When luzonite-type InGa3P4 (P-43m) is calculated with LAK, the volume is 22.4 Å³/atom.